{"formula": "Pb₃Cd₂S₃Te₂", "sg": "R3m, #160", "xc": "HSE06", "calculated E_g^dir [eV]": 1.380}
{"formula": "KNaGa₂Si₂", "sg": "P4mm, #99", "case": "lattice fixed to that of KNaAl₂Si₂", "xc": "LDA", "remark": "doubtful", "N(E) within ~0.2 eV of E_F [states/eV per atom]": 0.136}
{"formula": "La₃Ga₄Al₂", "sg": "C2/m, #12", "xc": "r²SCAN", "La-5d N(E_F) per eV per La atom": 0.89, "La-4f N(E_F) per eV per La atom": 0.058, "Ga-4s N(E_F) per eV per Ga atom": 0.009, "Ga-4p N(E_F) per eV per Ga atom": 0.19, "Al-3p N(E_F) per eV per Al atom": 0.24}
{"formula": "Ba₃In₂SnBi₆", "sg": "P3̄m1, #164", "xc": "r2SCAN+rVV10", "shear modulus G [GPa]": 8.5, "elastic modulus (E) [GPa]": 23.2, "Poisson ratio (ν)": 0.37, "density [g cm⁻³]": 7.63, "hydrostatic bulk modulus [GPa]": 29.7, "universal anisotropy index A^U": 1.4}